Simulation summary

With DFT (r2SCAN), we obtain for KCd2InSe4 in No. 121 (+3% biaxial strain in the (001) plane) a volume of 30.0 Å³ per atom.
With DFT (r2SCAN), we obtain for ZrTaPt4 in C2/m a bulk modulus of 227 GPa.
Calculations on Ca2Ni3O8 in No. 12 (temperature: 300) with Boltzmann equation in PET-MAD, on a structure that the potential relaxed and DFT didn't yield a mean lattice thermal conductivity at 300 K by the Boltzmann equation in a learned potential of 15.12 W/(m K), a lattice thermal conductivity in its best direction at 300 K by the Boltzmann equation in a learned potential of 17.73 W/(m K), a lattice thermal conductivity in its worst direction at 300 K by the Boltzmann equation in a learned potential of 10.92 W/(m K), a ratio of the best direction's lattice thermal conductivity to the worst's at 300 K by the Boltzmann equation in a learned potential of 1.62, a mean lattice thermal conductivity with one isotope of each element at 300 K by the Boltzmann equation in a learned potential of 15.39 W/(m K) and a mean width of the phonons, as a share of their frequency, at 300 K by the Boltzmann equation in a learned potential of 0.80 %.
Calculations on the (11-2) surface of Hf3ZrO8 in P-1 (ending in 2 O over 2 O and 2 O) with DFT (r2SCAN) yield a filled surface states above valence top of 0.33 eV and a tensile surface stress averaged over directions of 3.3 N/m.